Simulation summary

r²SCAN predicts that a Rb4BaLa2ThO8(001) slab (No. 64) has a surface ionisation potential from a semi-local functional of 1.48 eV and a surface EA (semi-local DFT) of -2.27 eV.